## tetragonal NbSn2 (No. 140)
HSE06 hybrid DFT results
near-Fermi-level density of states (DOS, window half-width ≈ 0.2 eV): 0.499 states/eV per atom

## tetragonal GdCu2Si2(1 0 0) surface (No. 139), thickness t = 4.0 Å
PBEsol+SOC results
surface formation energy: 1.74 J m⁻²

## monoclinic Y8C4O3 (No. 12)
r2SCAN meta-GGA results
g(EF): 0.22 per eV per atom

## Zn(NH3)2Se4 (P21)
r2SCAN meta-GGA results
r²SCAN bandgap excluding SOC: 1.29 eV

## tetragonal YTa2Fe2 (No. 139)
r2SCAN meta-GGA results
EFG Vzz (Fe): -0.52 ×10²¹ V/m²
electric field gradient asymmetry η at the iron nucleus: 0.00

## orthorhombic LiBaPuS3 (No. 63)
r2SCAN shifted to the HSE06 gap results
calculated absorption threshold measured from the band-gap energy: 0.41 eV
α at 589 nm (direct transitions only): 0.48 per μm
ideal PCE at 0.5 μm absorber thickness (direct transitions only): 15.9 %

## Na2CdBr4 (Cmmm)
SCAN+rVV10 results
formation energy from the elements: -1.61 eV/atom

## AgCuAl2Se4 (I-42m), (100) surface, 11.2 Å film
r2SCAN+D3(BJ) results
calculated E_gap: 0.87 eV

## orthorhombic ordered Cs0.5Li0.5I (No. 71)
r2SCAN meta-GGA results
volume: 43.0 Å3/atom

## tetragonal Ti5Mn4Sn (No. 123)
r2SCAN meta-GGA results
tin 5p occupation number per atom: 3.1
centroid of the occupied Sn 5p PDOS (EF = 0): -3.72 eV

## TlMnNpBr6 (P-31c)
r2SCAN+U+rVV10 results
in-plane (ab) hole effective mass: 20 mₑ

## Fe2CoNiGe8 (Immm)
HSE06 hybrid DFT results
net magnetic moment μ: 0.20 Bohr magnetons per atom

## orthorhombic GeTeSe (No. 25)
r2SCAN+rVV10 results
geometric thickness of one layer (without vdW radii): 3.17 Å
bulk layer spacing d: 5.90 Å
minimum interlayer atom–atom distance: 3.77 Å

## tetragonal Mg5NiZn4(1 1 0) surface (No. 123), thickness t = 9.0 Å
WC results
remark: doubtful: the cells may differ in a second way, such as a distortion that only some of them made, so their differences needn't come from the stated change
work function Φ: 3.41 eV

## orthorhombic Zn2Cd2SSeTe2 (No. 38), (001) in-plane biaxial strain of -1.6%
PBEsol+D3(BJ) results
remark: doubtful: the differences between the cells may be largely numerical noise or rounding
harmonic average of the effective mass of holes over crystal directions: 0.177 mₑ

## monoclinic Sr3Ag4Au2 (No. 12)
r2SCAN meta-GGA results
bandwidth of hyperbolic dispersion: 0.00 eV
⟨ε2^inter⟩ (800–2500 nm): 16

## Ti2Rh3Zn2 (C2/m)
r2SCAN meta-GGA results
Zn quadrupolar coupling constant CQ (absolute value): 11.8 MHz
highest pure quadrupole resonance frequency of zinc: 3.20 MHz

## cubic FeIr3 (No. 221)
r2SCAN meta-GGA results
near-Fermi-level density of states (DOS, window half-width ≈ 0.4 eV): 0.873 states/eV per atom
spin polarization ratio near the Fermi energy: 23.97 %
maximum local spin moment: 3.275 μB

## tetragonal HfPdCu (No. 129)
r2SCAN meta-GGA results
interband ε2 at 3 eV: 14
interband ε2 at 5 eV: 12

## tetragonal WPdPt6 (No. 123)
r2SCAN meta-GGA results
formation energy from the elements: -0.21 eV/atom

## monoclinic arsenic triselenide (No. 12)
HSE06 hybrid DFT results
calculated Eg (direct): 0.70 eV
experiment: As2Se3 (phase not stated): smallest direct gap = 2.0 eV (single crystal, 300 K, optical absorption)

## trigonal Hf2NiCu3Ga2 (No. 156)
PET-OMat-S (machine-learned potential) results
volume: 15.0 Å3/atom

## cubic BaFeAl3 (No. 221)
r2SCAN meta-GGA results
barium 5p occupation number per atom: 5.9
centroid of the occupied Ba 5p PDOS (EF = 0): -13.60 eV
iron 3d occupation number per atom: 7.1
centroid of the occupied Fe 3d PDOS (EF = 0): -2.34 eV
aluminum 3p occupation number per atom: 2.3
centroid of the occupied Al 3p PDOS (EF = 0): -2.71 eV

## tetragonal YSc2GaO (No. 123)
SevenNet-l3i5 (machine-learned potential) results
Voigt–Reuss–Hill shear modulus: 41.65 GPa
E_VRH: 112.0 GPa
elastic constant C11: 175.6 GPa
elastic constant C12: 110.6 GPa
elastic constant C13: 85.16 GPa
elastic constant C33: 172.1 GPa